Computed values

We ran r2SCAN+rVV10 on Pnma SnS(100) on Fd-3m Ge(110), fit 2 and found that its work of separation is 0.570 J/m², its shortest distance across is 2.33 Å and its interface dipole is -0.616 eV.
When a Hf vacancy (V_Hf) in Hf2RuPdBi2 in I-42d (in the growth that favours it most) is calculated with r2SCAN with HSE06 band edges (remark: further charges may be stable), the formation energy with Fermi level at valence band top (charge -4) is 3.85 eV.
We ran r2SCAN+DMFT at 600 K with a fixed double counting on Mn7Fe in Fm-3m and found that its magnetic ions' share of the states at the poorer edge of the gap by DMFT, taken as 0 if there is no gap or a wide band sets it is 0.00 %.
When NaGe6As6 in C2/m is calculated with DFT-r2SCAN, the shear modulus is 14.7 GPa, the Young's modulus is 37.7 GPa, the Poisson ratio is 0.28, the density is 4.81 g/cm³, the hydrostatic bulk modulus is 25.9 GPa and the universal anisotropy index is 0.98.
When MgZn3O4 in Cmmm (-1.6% uniaxial strain along [100]) is calculated with PET-MAD-S 1.6 (machine-learned potential), the energy relative to the unstrained cell is 1.793 meV/atom and the uniaxial stress, positive in tension is -3.803 GPa.
We ran DFT-HSE06 on Ti4Co5Ag in P4/mmm and found that its theoretical band gap is 0.00 eV.
When KPbScBr6 in P-31c is calculated with r2SCAN+rVV10, the energy above hull is 29 meV/atom, the cohesive energy is 3.55 eV/atom, the density is 4.08 g/cm³ and the formation energy with spin-orbit coupling is -1.613 eV/atom.
When Nb2Te2S in P21/m is calculated with DFT-r2SCAN, the volume is 23.1 Å³/atom.